Calculated properties

With r2SCAN+rVV10 and r2SCAN, we obtain for Y2SnTe4 (space group C2/m) an electron Fröhlich parameter α_e of 0.920, a polaron binding energy for electrons of 17 meV, an electron polaron effective mass of 0.35 m₀, a Fröhlich coupling constant α for holes of 1.44, a binding energy E_pol of a hole polaron of 27 meV and an averaged LO-phonon energy E_LO of 19 meV.
Calculations on lutetium oxide (space group #206) with r²SCAN yield an electron Fröhlich parameter α_e of 1.67, a polaron binding energy for electrons of 119 meV, an electron polaron effective mass of 0.61 m₀, a Fröhlich coupling constant α for holes of 4.05, a binding energy E_pol of a hole polaron of 300 meV and a hole polaron effective mass of 8.4 m₀.
With r2SCAN+rVV10 and r2SCAN, we obtain for HoTlTe2 (space group #166) an electron Fröhlich parameter α_e of 1.56, a polaron binding energy for electrons of 25 meV, an electron polaron effective mass of 0.76 m₀, a Fröhlich coupling constant α for holes of 0.840, a binding energy E_pol of a hole polaron of 13 meV and a hole polaron effective mass of 0.24 m₀.
Calculations on AgCu2PS4 (space group Pmn21) with r²SCAN yield an electron Fröhlich parameter α_e of 0.254, a polaron binding energy for electrons of 8.5 meV, an electron polaron effective mass of 0.27 m₀, a Fröhlich coupling constant α for holes of 0.440, a binding energy E_pol of a hole polaron of 15 meV and a hole polaron effective mass of 0.83 m₀.
Calculations on cubic Na3PSe4 (space group I-43m) with r²SCAN yield an electron Fröhlich parameter α_e of 2.49, a polaron binding energy for electrons of 50 meV, an electron polaron effective mass of 0.88 m₀, a Fröhlich coupling constant α for holes of 3.29, a binding energy E_pol of a hole polaron of 67 meV and a hole polaron effective mass of 2.3 m₀.
With r2SCAN+rVV10 and r2SCAN, we obtain for L-SbOF (space group Pnma) an electron Fröhlich parameter α_e of 3.23, a polaron binding energy for electrons of 169 meV, a Fröhlich coupling constant α for holes of 3.77, a binding energy E_pol of a hole polaron of 196 meV and an averaged LO-phonon energy E_LO of 50 meV.
With r²SCAN, we obtain for GaHfSbO6 (space group P42nm) an electron Fröhlich parameter α_e of 1.47, a polaron binding energy for electrons of 113 meV, an electron polaron effective mass of 0.48 m₀, a Fröhlich coupling constant α for holes of 3.20, a binding energy E_pol of a hole polaron of 252 meV and a hole polaron effective mass of 3.5 m₀.
Calculations on CuYSrSeS2 (space group #63) with r²SCAN yield an electron Fröhlich parameter α_e of 1.92, a polaron binding energy for electrons of 56 meV, an electron polaron effective mass of 1.1 m₀, a Fröhlich coupling constant α for holes of 2.05, a binding energy E_pol of a hole polaron of 60 meV and a hole polaron effective mass of 1.3 m₀.
With r²SCAN, we obtain for B6O (space group Cmcm) an electron Fröhlich parameter α_e of 0.125, a polaron binding energy for electrons of 15 meV, an electron polaron effective mass of 0.36 m₀, a Fröhlich coupling constant α for holes of 0.183, a binding energy E_pol of a hole polaron of 23 meV and a hole polaron effective mass of 0.64 m₀.
Calculations on Mg4TeSe2S (space group #115) with r2SCAN+rVV10 and r2SCAN yield an electron Fröhlich parameter α_e of 0.707, a polaron binding energy for electrons of 31 meV, an electron polaron effective mass of 0.27 m₀ and an averaged LO-phonon energy E_LO of 43 meV.
With r²SCAN, we obtain for thulium niobate (space group #15) an electron Fröhlich parameter α_e of 3.75, a polaron binding energy for electrons of 270 meV, a Fröhlich coupling constant α for holes of 3.91, a binding energy E_pol of a hole polaron of 283 meV and an averaged LO-phonon energy E_LO of 68 meV.
With r²SCAN, we obtain for Y4Na5Si4O16F (space group #82) an electron Fröhlich parameter α_e of 2.89, a polaron binding energy for electrons of 176 meV, an electron polaron effective mass of 0.97 m₀, a Fröhlich coupling constant α for holes of 11.1 and an averaged LO-phonon energy E_LO of 59 meV.